Computed values

Crystal & Symmetry & Functional & dip position in the reflection spectrum [nm] & Minimum reflectance of the dip [%] \\
\hline
Li2ZrAs2 & P-3m1 & r²SCAN & 450 & 24 \\
RhRuO$_{4}$ & I4$_{1}$md, No. 109 & r²SCAN & 500 & 25 \\
YCu$_{2}$Sb$_{2}$ & Cmcm, No. 63 & r²SCAN & 460 & 46 \\
AgCu$_{3}$Ni$_{4}$O$_{12}$ & Im$\bar{3}$, No. 204 & r²SCAN+U & 480 & 25 \\
CrPdAl$_{2}$ & P4/mmm, No. 123 & r²SCAN & 530 & 44 \\
YCo$_{6}$Sn$_{6}$ & P6/mmm, No. 191 & r²SCAN & 390 & 47 \\
Sc$_{4}$Pd$_{2}$CuZn & R$\bar{3}$m, No. 166 & r²SCAN & 470 & 25 \\
Ba$_{2}$FeReO$_{6}$ & I4/mmm, No. 139 & r²SCAN+U & 740 & 8 \\
Ba$_{6}$AsSe$_{2}$Cl$_{3}$ & C2/m, No. 12 & r²SCAN+rVV10 & 740 & 1 \\
Co$_{2}$AuAl$_{3}$ & P4/mmm, No. 123 & r²SCAN & 600 & 41 \\
BaAg$_{2}$BiP & P4/nmm, No. 129 & r²SCAN+rVV10 & 660 & 31 \\
Zr2Zn3Al & Fmmm & r²SCAN & 400 & 38 \\